orthorhombic SrAlON (Pca21) by r²SCAN -> energy above the convex hull 89 meV atom⁻¹, cohesive energy 5.47 eV atom⁻¹, crystal density 4.22 g/cm^3
monoclinic K2Ca6Si4O15 (P2/c) by r²SCAN -> energy above the convex hull 0.0 meV atom⁻¹, cohesive energy 5.95 eV atom⁻¹, crystal density 3.17 g/cm^3
trigonal TmCrTeO6 (P-31c) by r2SCAN+U (remark: 4f levels left out) -> energy above the convex hull 0.0 meV atom⁻¹, crystal density 6.87 g/cm^3, total mag. moment w/o 4f contribution 0.00 μB per formula unit, energy of formation including the spin-orbit interaction -2.424 eV atom⁻¹
orthorhombic YTaO2(TeO3)2 (Cmce) by r²SCAN -> energy above the convex hull 0.0 meV atom⁻¹, cohesive energy 5.61 eV atom⁻¹, crystal density 6.52 g/cm^3, energy of formation including the spin-orbit interaction -2.324 eV atom⁻¹
triclinic C18H18N4O6 (P1) by r2SCAN+rVV10 -> energy above the convex hull 301 meV atom⁻¹, cohesive energy 4.92 eV atom⁻¹, crystal density 1.53 g/cm^3
Tl2Y2PaS6 (C2/m) by r2SCAN+rVV10 -> energy above the convex hull 38 meV atom⁻¹, cohesive energy 5.27 eV atom⁻¹, crystal density 5.39 g/cm^3, energy of formation including the spin-orbit interaction -1.722 eV atom⁻¹
C7H5BrN2 (P21/c) by r2SCAN+rVV10 -> energy above the convex hull 296 meV atom⁻¹, cohesive energy 5.10 eV atom⁻¹, crystal density 2.01 g/cm^3
monoclinic AmCm3(PO4)4 (Cm) by r²SCAN -> energy above the convex hull 14 meV atom⁻¹, cohesive energy 6.13 eV atom⁻¹, crystal density 7.27 g/cm^3, total moment μ_tot 0.00 μB per formula unit, energy of formation including the spin-orbit interaction -3.097 eV atom⁻¹
cubic Ca4Al6PoO12 (I-43m) by r²SCAN -> energy above the convex hull 0.0 meV atom⁻¹, cohesive energy 6.06 eV atom⁻¹, crystal density 3.10 g/cm^3, energy of formation including the spin-orbit interaction -3.178 eV atom⁻¹
cubic (NH4)2PtBr6 (Fm-3m) by r2SCAN+rVV10 -> energy above the convex hull 0.0 meV atom⁻¹, cohesive energy 3.10 eV atom⁻¹, crystal density 4.36 g/cm^3, energy of formation including the spin-orbit interaction -0.552 eV atom⁻¹; vs measured: density 4.265 g/cm³ (297 K)
double perovskite Sr2GdNbO6 by r²SCAN -> energy above the convex hull 0.0 meV atom⁻¹, cohesive energy 6.45 eV atom⁻¹, crystal density 6.04 g/cm^3
tetragonal Rb2Au2TiS4 (P42/mcm) by r2SCAN+rVV10 -> energy above the convex hull 44 meV atom⁻¹, cohesive energy 4.00 eV atom⁻¹, crystal density 5.48 g/cm^3, energy of formation including the spin-orbit interaction -1.052 eV atom⁻¹